Fm-3m Pd(111) on P3121 GaPO4(10-10), fit 2 was studied in r2SCAN+rVV10 with HSE06 band edges (remark: this method failed a lab check: a barrier's change between two metals on one substrate), where its electron injection barrier equals 1.97 eV and its hole injection barrier equals 4.74 eV.
hexagonal NbN(10-10) on top of Ba₄Sb₂O(001) was studied in r2SCAN+rVV10 with HSE06 band edges (remark: this method failed a lab check: a barrier's change between two metals on one substrate), where its electron injection barrier equals 1.29 eV and its hole injection barrier equals -0.337 eV.
Within r2SCAN+rVV10 with HSE06 band edges, Fm-3m TaN(100) on R-3c Al2O3(01-12) (remark: this method failed a lab check: a barrier's change between two metals on one substrate) is found to have an electron injection barrier of 3.72 eV and a hole injection barrier of 4.47 eV.
Within r2SCAN with HSE06 band edges, an IrSi contact on CdTe(001) (remark: this method failed a lab check: a barrier's change between two contacts on one III–V crystal; this method failed a lab check: a barrier's change between two nitrides or other such compounds on Si or Ge) is found to have an electron injection barrier of 0.21 eV and a hole injection barrier of 1.03 eV.
Ag(111) on top of CaAl₄O₇(11-1) was studied in r2SCAN+rVV10 with HSE06 band edges (remark: this method failed a lab check: a barrier's change between two metals on one substrate), where its electron injection barrier equals 2.95 eV and its hole injection barrier equals 2.93 eV.
a Sc₅Sn₃ contact on Si(100) was studied in r2SCAN with HSE06 band edges (remark: this method failed its lab check), where its electron injection barrier equals 0.09 eV and its hole injection barrier equals 1.03 eV.
Within r2SCAN+rVV10 with HSE06 band edges, YB₂(10-11) on top of TiNb₃O₆(11-20) (remark: this method failed a lab check: a barrier's change between two metals on one substrate) is found to have an electron injection barrier of 0.40 eV and a hole injection barrier of 0.95 eV.
Within r2SCAN+rVV10 with HSE06 band edges, Rh(100) on top of AlGaN₂(010) [wurtzite (10-10)] (remark: this method failed a lab check: a barrier's change between two metals on one substrate) is found to have an electron injection barrier of 2.42 eV and a hole injection barrier of 1.97 eV.
MoIr3 on InGaAs2(001) was studied in r2SCAN with HSE06 band edges (remark: this method failed its lab check), where its electron injection barrier equals -0.01 eV and its hole injection barrier equals 0.52 eV.
Fm-3m Al(100) on 4H SiC(10-10) was studied in r2SCAN+rVV10 with HSE06 band edges (remark: this method failed a lab check: a barrier's change between two metals on one substrate), where its electron injection barrier equals 1.62 eV and its hole injection barrier equals 1.52 eV.
Within r2SCAN+rVV10 with HSE06 band edges, C2/m Ni3Sn4(100) on P63mc GaN(10-10) (remark: this method failed a lab check: a barrier's change between two metals on one substrate) is found to have an electron injection barrier of 1.46 eV and a hole injection barrier of 1.73 eV.
GdB2 on ZnO(0001) was studied in r2SCAN with HSE06 band edges (remark: this method failed its lab check; 4f levels left out), where its electron injection barrier equals 0.85 eV and its hole injection barrier equals 1.65 eV.